Ge1 Sb4 Se7 (#164) by DFT-LDA -> unit cell volume (Z = 1) 293.6 Å³